Compound; Space group; Case; Theory; Remark; Result
InAlN2; I-42d; Mg at the In position; HSE06; further charges may be stable; "transition level above valence band (0/-1) 0.44 eV; transition level below conduction band (0/-1) 2.09 eV"
α-Al2O3; -; Ca at the Al position adjacent to a vacant Al site; r2SCAN; "Ca_Al–v_Al(+3) can rearrange into a lower defect; the host may rearrange around Ca_Al–v_Al(+3); Ca_Al–v_Al(+2) can rearrange into a lower defect; the host may rearrange around Ca_Al–v_Al(+2); Ca_Al–v_Al can rearrange into a lower defect"; transition level above valence band (+3/+2) -0.46 eV
Na14Mg2Te9; P-3; interstitial H; DD-RSH-CAM; -; "transition level above valence band (+1/-1) 2.34 eV; transition level below conduction band (+1/-1) 1.68 eV"
Sr2YSbO6; P2_1/c; Mn at the Sb position; HSE06; -; "transition level above valence band (+1/0) 0.45 eV; transition level below conduction band (+1/0) 5.32 eV; transition level above valence band (0/-1) 0.86 eV; transition level below conduction band (0/-1) 4.91 eV; transition level above valence band (-1/-2) 3.59 eV; transition level below conduction band (-1/-2) 2.18 eV"
ScInTe3; Cmc2_1; In self-interstitial; r2SCAN+rVV10 with HSE06 band edges; further charges may be stable; "transition level above valence band (+2/+1) 0.21 eV; transition level below conduction band (+2/+1) 0.95 eV"
wurtzite MgTe; P63mc; Ni on Mg's site; r2SCAN+rVV10 with HSE06 band edges; -; "transition level above valence band (+1/0) 0.41 eV; transition level below conduction band (+1/0) 2.97 eV; transition level above valence band (0/-1) 2.01 eV; transition level below conduction band (0/-1) 1.36 eV"
melt-quenched amorphous Ta28.57O71.43; -; interstitial Mg, averaged over sites; r2SCAN; "the same calculation in HSE06 failed its lab check; a learned potential made the glass"; "transition level above valence band (+2/+1) 3.49 eV; transition level above valence band (+1/0) 3.54 eV; transition level above valence band (+2/0) 3.51 eV"
zincblende GaP; F-43m; S at the P position adjacent to Te at the P position; r2SCAN; the host may rearrange around S_P–Te_P(0); transition level above valence band (+2/0) 1.37 eV
mullite-type Bi2Al4O9; -; Bi-on-Al antisite, site multiplicity 4, Wyckoff letter e, coordinates 0 0 0.26; HSE06; further charges may be stable; "transition level above valence band (+2/0) 1.96 eV; transition level below conduction band (+2/0) 2.14 eV; transition level above valence band (0/-1) 3.36 eV; transition level below conduction band (0/-1) 0.73 eV; transition level above valence band (-1/-2) 3.86 eV; transition level below conduction band (-1/-2) 0.24 eV"
Cd8Te7Se; F-43m; Te self-interstitial; r2SCAN+rVV10 with HSE06 band edges; -; "transition level above valence band (+1/0) 0.28 eV; transition level below conduction band (+1/0) 1.11 eV"
4H-SiC; P63mc; Co on C's site, site 2a at 0 0 0.19; r2SCAN with HSE06 band edges; -; "transition level above valence band (+2/+1) 0.53 eV; transition level below conduction band (+2/+1) 2.62 eV; transition level above valence band (+1/0) 2.38 eV; transition level below conduction band (+1/0) 0.76 eV; transition level above valence band (0/-1) 2.61 eV; transition level below conduction band (0/-1) 0.53 eV"
Y3InO6; R-3; N at the O position, 18f (0.03, 0.21, 0.4); r2SCAN with HSE06 band edges; -; "transition level above valence band (+2/0) 1.39 eV; transition level below conduction band (+2/0) 3.81 eV; transition level above valence band (0/-1) 2.28 eV; transition level below conduction band (0/-1) 2.92 eV"
stannite-type Cu2CdSiTe4; -; Al at the Si position; HSE06; -; "transition level above valence band (0/-1) 0.04 eV; transition level below conduction band (0/-1) 1.25 eV"
Ba4Ti3O10; Fmm2; vacant Ti site, Wyckoff position 8c at (0, 0.14, 0.49); HSE06; further charges may be stable; "transition level above valence band (+2/0) 1.02 eV; transition level below conduction band (+2/0) 2.82 eV; transition level above valence band (0/-2) 1.29 eV; transition level below conduction band (0/-2) 2.55 eV; transition level above valence band (-2/-4) 1.55 eV; transition level below conduction band (-2/-4) 2.29 eV"
Sr2Hf3O8; C2/m; Li at the Sr position; r2SCAN with HSE06 band edges; -; "transition level above valence band (0/-1) 1.27 eV; transition level below conduction band (0/-1) 4.68 eV"
clinobarylite (BaBe2Si2O7); -; Al at the Si position; HSE06; -; "transition level above valence band (+1/0) 0.70 eV; transition level below conduction band (+1/0) 6.93 eV; transition level above valence band (0/-1) 1.35 eV; transition level below conduction band (0/-1) 6.29 eV"
wurtzite ZnO; -; Cu at the Zn position adjacent to a vacant O site; HSE06; -; "transition level above valence band (+2/+1) 1.59 eV; transition level below conduction band (+2/+1) 0.94 eV; transition level above valence band (+1/-1) 1.94 eV; transition level below conduction band (+1/-1) 0.59 eV"
wurtzite GaN; P6_3mc; As at the N position adjacent to Mg at the Ga position; HSE06; "As_N–Mg_Ga(+3) has rearranged away from the named sites; As_N–Mg_Ga can rearrange into a lower defect"; "transition level above valence band (+3/0) 0.43 eV; transition level below conduction band (+3/0) 2.76 eV"
InGaZnO4; P2/m; W at the In position adjacent to a vacant Ga site, alloy in an ordered configuration; PBE0; W_In–v_Ga can rearrange into a lower defect; transition level above valence band (+2/+1) 1.05 eV
rock-salt BaO; Fm-3m; S on O's site; HSE06; -; "transition level above valence band (+2/0) 0.43 eV; transition level below conduction band (+2/0) 2.90 eV"
HfZrO4; Pc; Sr on Hf's site next to W on Hf's site, an ordered alloy; HSE06; -; "transition level above valence band (0/-1) 3.43 eV; transition level below conduction band (0/-1) 2.16 eV; transition level above valence band (-1/-2) 3.90 eV; transition level below conduction band (-1/-2) 1.68 eV; transition level above valence band (-2/-3) 4.92 eV; transition level below conduction band (-2/-3) 0.66 eV"
P2S7; P2_1/c; N at the S position, site multiplicity 4, Wyckoff letter e, coordinates 0.03 0.65 0.82; HSE06; -; "transition level above valence band (+1/-1) 0.99 eV; transition level below conduction band (+1/-1) 1.98 eV"
α-cristobalite GeO2; -; Al at the Ge position; HSE06; further charges may be stable; "transition level above valence band (0/-1) 1.50 eV; transition level below conduction band (0/-1) 3.94 eV"
melt-quenched amorphous Hf33.33O66.67; -; C at the O position, averaged over sites; HSE06; "this method failed its lab check; a learned potential made the glass"; "transition level above valence band (+2/+1) 2.95 eV; transition level below conduction band (+2/+1) 2.67 eV; transition level above valence band (+1/0) 3.07 eV; transition level below conduction band (+1/0) 2.55 eV; transition level above valence band (0/-1) 3.45 eV; transition level below conduction band (0/-1) 2.16 eV"